Computed values

Compound  Space group  Theory  Result
NaCl-type CdS  -  DFT (LDA)  volume of the conventional unit cell (Z = 4) 151.7 Å³
Al1 Co1 Pt6  P4/mmm  DFT (r2SCAN)  volume of the conventional unit cell (Z = 1) 117.1 Å³
Ac2 O7 Pu2  Fd-3m  DFT (r2SCAN)  volume of the conventional unit cell (Z = 8) 1462 Å³
Al4 Ge1 O8  C2/m  DFT (r2SCAN)  volume of the conventional unit cell 256.9 Å³; number of atoms in the cell 26